Compound; Symmetry; Case; Theory; Remark; Result
Os(0001) on Sc2O3(110) (bixbyite structure); -; -; r2SCAN+rVV10; this method failed a lab check: a work of adhesion's change between two substrates; "work of separation W_sep 1.62 J/m2; adhesion work (no more than twice the surface energy of the metal) 1.62 J/m2; contact angle 124 degrees"
ZrPr2S5; #62; for T = 300 K; r²SCAN; -; "3rd-order/2nd-order force ratio in percent for thermal displacements with classical statistics 16; four-phonon share of heat-carrying phonon scattering in per cent 3; wave-like tunneling share of κL in percent 10"